Computed values

[DFT-r2SCAN] CaZn11Al (space group C2/m): electrons per atom (filled shells, Zn 3d) = 10, band centre from the Fermi level (filled shells, Zn 3d) = -7.82 eV, electrons per atom (filled shells, Al 3p) = 3.6, band centre from the Fermi level (filled shells, Al 3p) = -4.00 eV
[DFT-r2SCAN] Ru5NbSc2Si2 (space group No. 127): electrons per atom (filled shells, Sc 3d) = 1.7, band centre from the Fermi level (filled shells, Sc 3d) = -1.98 eV, electrons per atom (filled shells, Nb 4d) = 4.0, band centre from the Fermi level (filled shells, Nb 4d) = -2.76 eV, electrons per atom (filled shells, Ru 4d) = 7.5, band centre from the Fermi level (filled shells, Ru 4d) = -2.46 eV